Computed values

| crystal | space group | theory | calculated E_gap [eV] |
|---|---|---|---|
| PuMgNi2As2 | P-3m1 | HSE06 | 0.00 |